Computed values

formula; symmetry; theory; result
Mg2SSe; R3m; GGA-PBEsol; "volume of the unit cell (hexagonal axes) 583.2 Å³; number of formula units Z 6"
InP; R-3m; PBE+D3; "cell volume V (hexagonal axes) 315.2 Å³; number of formula units Z 6"
L10 CuNi; P4/mmm, tetragonal; PET-OMat-S (machine-learned potential); "conventional cell volume 22.37 Å³; number of formula units Z 1"
CaLaIr4As4; P4/mmm; r²SCAN; "volume of the conventional unit cell 193.9 Å³; number of formula units Z 1"
Fe3P; Pnma; GGA-PBE; volume of the conventional unit cell (16 atoms) 182.7 Å³
orthorhombic AlMn3Mo2; Cmmm, orthorhombic; GGA-PBEsol; "conventional cell volume 150.0 Å³; number of atoms in the cell 12"
monoclinic Si7Ge5; Cm, monoclinic; GGA-PBEsol; "volume of the unit cell 395.1 Å³; number of atoms in the cell 24"
trigonal SnZrScN; P-3m1, trigonal; r²SCAN; "cell volume 136.8 Å³; number of atoms in the cell 8"
D023 Al3Hf; I4/mmm, tetragonal; rev-vdW-DF2; "cell volume (16 atoms) 272.2 Å³; volume per atom 17.01 Å³"
NpAm(PO4)2; P-1; r²SCAN; "volume of the conventional unit cell 296.6 Å³; number of formula units Z 2"
orthorhombic Hg2K; Imma, orthorhombic; PET-MAD-S 1.6 (machine-learned potential); "cell volume V 380.2 Å³; number of atoms in the cell 12"
orthorhombic CrLaO3; Pnma, orthorhombic; r2SCAN+U; "unit cell volume 235.8 Å³; number of formula units Z 4; volume per atom 11.79 Å³"
Y3Tl; Pm-3m; r²SCAN; "unit-cell volume 114.6 Å³; number of atoms in the cell 4"
cubic Cr3Si; Pm-3n, cubic; GGA-PBE; "unit cell volume 91.90 Å³; number of atoms in the cell 8; volume per atom 11.49 Å³"
InScN2; Pna21; GGA-PBE; "volume of the conventional unit cell 247.4 Å³; number of atoms in the cell 16"
cubic Al2IrRh; Fm-3m, cubic; r²SCAN; "volume of the unit cell 213.0 Å³; number of formula units Z 4"
orthorhombic CdMg3O4; Cmmm, orthorhombic; r²SCAN; "volume of the unit cell 165.6 Å³; number of formula units Z 2; volume per atom 10.35 Å³"
AlAu2Cu9; P-3m1; EAM (force field); "unit cell volume (12 atoms) 158.7 Å³; volume per atom 13.23 Å³"
orthorhombic ZnAu2Pd3; Cmmm, orthorhombic; r²SCAN; "unit cell volume 373.0 Å³; number of formula units Z 4; volume per atom 15.54 Å³"
hexagonal BiNa6As; P-6m2, hexagonal; HSE06; "volume of the unit cell (Z = 1) 222.6 Å³; volume per atom 27.82 Å³"
orthorhombic VTaNb; Imma, orthorhombic; MS0; "unit-cell volume 200.6 Å³; number of formula units Z 4; volume per atom 16.72 Å³"
orthorhombic Pb3SnSTeSe2; Pmm2, orthorhombic; GGA-PBEsol; "volume of the unit cell 230.2 Å³; number of atoms in the cell 8; volume per atom 28.78 Å³"
Ag2CuAl3; P3m1; rMS-RPBEl; unit-cell volume (6 atoms) 94.28 Å³
Pb2SnSSe2; P-3m1; TPSSh; "cell volume V 167.1 Å³; number of formula units Z 1"
rhombohedral Ge3Te4; R-3m, rhombohedral; r2SCAN+rVV10; "cell volume V (hexagonal axes) 573.9 Å³; number of formula units Z 3"
cubic In3AlPt4Ta4; P-43m, cubic; PET-OMat-S (machine-learned potential); volume of the conventional unit cell (12 atoms) 240.0 Å³
rhombohedral ZnMgO2; R-3m, rhombohedral; LDA; "volume of the conventional unit cell (hexagonal axes) 110.9 Å³; number of atoms in the cell 12"
monoclinic TiHf2O6; C2/c, monoclinic; r²SCAN; "unit cell volume 406.8 Å³; number of atoms in the cell 36"
tetragonal GaInAu2Mg2; P-4m2, tetragonal; r²SCAN; "unit-cell volume 126.7 Å³; number of formula units Z 1"
monoclinic CoK2F5; C2/m, monoclinic; PBE+U; "volume of the conventional unit cell 500.2 Å³; number of atoms in the cell 32"
face-centered cubic Ir; -; PW91; "volume of the conventional unit cell 57.99 Å³; number of atoms in the cell 4"
AuAgSn8; C222; optB88-vdW; "cell volume V (20 atoms) 529.0 Å³; volume per atom 26.45 Å³"